| Crystal | Symmetry | Functional | Remark | Magnetic moment per formula unit [μB] |
|---|---|---|---|---|
| Ag3CuIn4Te8 | P-4, tetragonal | r²SCAN+rVV10 | - | 0.00 |
| EuInBS3 | P-6, hexagonal | r²SCAN+rVV10 | - | 7.00 |
| K2RuI6 | Fm-3m | HSE12s | another spin order may be lower | 2.00 |
| Sr2MnSnO6 | P4/mmm | PBEsol | not the ground state | 3.0 |
| LuCo3O6 | C2/m, monoclinic | r2SCAN | - | 0.00 |
| ThFe2Ge2 | I4/mmm | r2SCAN | - | 0.00 |
| CaSb2S4 | C2/m, monoclinic | r²SCAN+rVV10 | - | 0.00 |
| AcSiS3 | P21/c, monoclinic | r²SCANh | - | 0.00 |
| K2SeBr6 (potassium hexabromoselenate) | Fm-3m, cubic | r²SCAN+rVV10 | - | 0.00 |
| Ca2NI | P63/mmc, hexagonal | HSE06 | - | 0.00 |
| GdVO4 | I41/amd | RPBE | in its own antiferromagnetic order | 0.00 |
| LiAlTe2 | I-42d | r²SCAN+rVV10 | - | 0.00 |
| Co10In3Ga2Si | Pm, monoclinic | PBE | another spin order may be lower | 8.93 |
| NaGdPo2 | R-3m, rhombohedral | r²SCAN+rVV10 | - | 0.00 |
| perovskite lanthanum rhodate | - | r²SCAN+rVV10 | - | 0.00 |
| CsInF3 | Fm-3m, cubic | PBEsol | - | 0.00 |